Q: What does r2SCAN+rVV10 give for silver tantalate (Cmcm, orthorhombic)?
A: The total magnetic moment is 0.00 μB per formula unit.

Q: What does DFT-r2SCAN give for V2W2AlC3 (P63/mmc) (remark: the magnetic order is undecided)?
A: The total magnetic moment is 0.00 μB per formula unit.

Task: estimate the DFT-r2SCAN result for Sn5Np3Si2 (Cmmm, orthorhombic).
Answer: total magnetic moment 0.00 μB per formula unit

Q: What does DFT-r2SCAN give for zircon-type dysprosium arsenate (remark: other calculations of this phase find no net moment)?
A: The total magnetic moment is 5.00 μB per formula unit.

Q: What does DFT-r2SCAN give for SnPbS2 (Pmc21, orthorhombic)?
A: The total magnetic moment is 0.00 μB per formula unit.

Q: What does r2SCAN+rVV10 give for CdK2O2 (Pbcn, orthorhombic)?
A: The total magnetic moment is 0.00 μB per formula unit.

Task: estimate the DFT-r2SCAN result for OsBaRb2O6 (R-3, rhombohedral).
Answer: total magnetic moment 0.00 μB per formula unit

Task: estimate the DFT-r2SCAN result for MnNiGe (Pnma).
Answer: total magnetic moment 3.28 μB per formula unit

Task: estimate the DFT-r2SCAN result for ErCu2Al3 (P6/mmm) (remark: 4f moments left out).
Answer: total magnetic moment 0.00 μB per formula unit

Task: estimate the DFT-r2SCAN result for SrGeF6 (R-3).
Answer: total magnetic moment 0.00 μB per formula unit

Q: What does DFT-PBEsol give for Co2NbV3 (P4/mmm, tetragonal) (remark: another spin order may be lower)?
A: The total magnetic moment is 2.57 μB per formula unit.

Task: estimate the r2SCAN+rVV10 result for rubidium tribromide (Pnma, orthorhombic).
Answer: total magnetic moment 0.00 μB per formula unit

Q: What does DFT-r2SCAN give for Ti5Sn (Cmmm)?
A: The total magnetic moment is 0.00 μB per formula unit.

Q: What does PBEsol+SOC give for HgCdCuAs2O8 (P1, triclinic) (remark: another spin order may be lower)?
A: The total magnetic moment is 1.00 μB per formula unit.

Task: estimate the DFT-r2SCAN result for BiSbCrO5 (P-1, triclinic) (remark: another spin order may be lower).
Answer: total magnetic moment 3.00 μB per formula unit

Q: What does r2SCAN+U give for MnK2O2 (I4/mmm, tetragonal)?
A: The total magnetic moment is 0.00 μB per formula unit.